## CrTaO4 (chromium tantalate) (P21/c, No. 14)
r2SCAN+U results
magnetic moment: 0.00 μB per formula unit